Computed values

## tetragonal PdIn2 (I4/mcm, #140)
r2SCAN+rVV10 results
V/N: 20 A^3/atom

## rhombohedral KYTe2 (R-3m, #166)
r2SCAN results
remark: doubtful: it includes the strain energy of another functional's geometry
formation enthalpy: -1.7 eV/atom

## NaCaScBr6 (P312)
HSE06 results
calculated min. direct gap: 4.61 eV

## CaCN2 (R-3m), +4.5% uniaxial strain along [0001]
PBEsol results
⟨ε⊥⟩: -1.647 %

## NbAs2 (C2/m)
PBE results
density: 7.31 g/cc
energy relative to competing phases: -77 meV per atom
energy of cohesion: 4.85 eV/atom
DOS at the Fermi level: 0.10 per eV per atom
measured: density 7.41 g/cm³ (monoclinic)

## hexagonal InCl3 (P6_3/mmc, #194)
the Bethe-Salpeter equation (on r2SCAN's bands) results
first bright exciton's total oscillator strength: 0.53 per nm³
exciton singlet–triplet splitting: 149.3 meV
Bethe-Salpeter binding energy Eb of the first singlet exciton: 1.633 eV
first bright exciton energy above S1: 926 meV

## tetragonal RaMnGaN4 (I-4, #82)
r2SCAN results
calculated band-gap energy: 0.7 eV

## tetragonal BaCu2O2 (I4/mmm, #139)
MACE-MPA-0 (machine-learned potential) results
remark: without LO-TO splitting
top zone-centre optical mode: 354 cm-1

## ZnSb2 (I4122)
r2SCAN+rVV10 results
density: 6.27 g/cc
energy of cohesion: 2.40 eV/atom
DOS at the Fermi level: 0.02 per eV per atom

## triclinic Mg2Co2O(OH)7 (P1, #1)
r2SCAN results
V/N: 8 A^3/atom

## orthorhombic V3CAs (Cmcm, #63)
r2SCAN, from the optical spectrum results
free-carrier plasma energy: 3.48 eV

## tetragonal CoCu2Al (P4/mmm, #123)
PET-OMAD-S (machine-learned potential) results
remark: without LO-TO splitting
top zone-centre optical mode: 327 cm-1

## tetragonal CaRh2Ge2 (I4/mmm, #139)
PBEsol results
bulk modulus: 117 GPa

## tetragonal BGa2AlN4 (P-42m, #111)
PET-OMat-S (machine-learned potential) results
GH: 139.9 GPa
Young's modulus (Voigt–Reuss–Hill average): 343.3 GPa
elastic constant C11: 348.6 GPa
elastic constant C12: 139.3 GPa
elastic constant C13: 148.4 GPa
elastic constant C33: 316.3 GPa

## monoclinic TiVSnS6 (Cm, #8), 2D slab, N = 2 layers
PBE+D3(BJ) results
cleavage energy: 0.5 J/m^2

## trigonal Ti2N2Se (P-3m1, #164)
r2SCAN results
formation enthalpy: -1.5 eV/atom

## MoP (P-6m2), +1.5% biaxial strain in the (10-10) plane
r2SCAN results
lowest zone-center optical phonon frequency (negative if imaginary): 381.4 cm-1

## tetragonal LaCdPO (P4/nmm, #129), temperature: 300
Boltzmann equation in PET-MAD (on a structure that the potential relaxed and DFT didn't) results
average phonon thermal conductivity at 300 K from Boltzmann transport with an ML potential: 6.20 W m⁻¹ K⁻¹
phonon thermal conductivity in the direction of highest conductivity at 300 K from Boltzmann transport calculations with an ML potential: 8.10 W m⁻¹ K⁻¹
phonon thermal conductivity κph in the direction where it is lowest, from the Boltzmann equation with an ML potential at 300 K: 2.40 W m⁻¹ K⁻¹
max-to-min anisotropy ratio of the phonon thermal conductivity at 300 K from BTE calculations with a machine-learned force field: 3.32
directionally averaged lattice thermal conductivity κL of the isotopically pure crystal at 300 K from the phonon BTE with an ML potential: 6.30 W m⁻¹ K⁻¹
average phonon linewidth-to-frequency ratio at 300 K from the Boltzmann transport equation with a machine-learned interatomic potential: 2.0 %

## trigonal ordered Ge0.75Si0.25 (P3m1, #156), biaxially strained by -4.5% in the (0001) plane
r2SCAN results
E_strained − E_unstrained: 63.77 meV per atom
average of the two in-plane principal stresses (tension taken as positive): -11.01 GPa

## Li3Ce3BeB2 (P-62m)
r2SCAN results
magnetic moment per atom: 0.0 μB/atom

## AgGa2Cl8 (C2/m)
r2SCAN+rVV10 results
remark: the magnetic order is undecided
magnetic moment per atom: 0.0 μB/atom

## hexagonal MgAl2P2 (P6_3/mmc, #194)
HSE06 results
calculated min. direct gap: 2.20 eV

## cubic RaPdP (P2_13, #198)
PBEsol results
density: 8.33 g/cc
DOS at the Fermi level: 0.34 per eV per atom

## orthorhombic PbB2O3F2 (Iba2, #45)
r2SCAN+rVV10 results
density: 6.20 g/cc
energy relative to competing phases: 31 meV per atom
energy of cohesion: 5.86 eV/atom